## P6/mmm YSi2(10-11) on P21/c TaON(100)
r2SCAN+rVV10 results
shortest interatomic distance across the interface: 1.69 angstrom
interfacial dipole energy: -0.936 eV